formula; symmetry; method; result
W₃VSi₈; C2/m; DFT (PBE); "cell volume 323.2 Å³; number of formula units Z 2"
BaMgScF7; P21/c; r²SCAN+U; "volume of the conventional unit cell 540.8 Å³; number of formula units Z 4"
SrThTe₄; P2₁; r²SCAN+rVV10; "volume of the unit cell 384.1 Å³; number of atoms in the cell 12"
Y₂Ni₃; Cmce; HSE06 hybrid DFT; unit cell volume (Z = 4) 346.8 Å³
yttrium oxide (Y₂O₃); C2/m; DFT (PBEsol); "unit-cell volume 132.5 Å³; number of formula units Z 2"
La4PN3; Pm-3m; PET-OMAD-S (machine-learned potential); "unit-cell volume 166.2 Å³; number of atoms in the cell 8"
Rb₂Se₅; C2/m; HSE06 hybrid DFT; "cell volume 451.6 Å³; number of formula units Z 2"
body-centered tetragonal indium; -; r2SCAN meta-GGA; "conventional cell volume 52.69 Å³; number of atoms in the cell 2"